Computed values

hybrid DFT (HSE06) gives LiVF₅ (space group C2/c) a computed band-gap energy of 3.2 eV.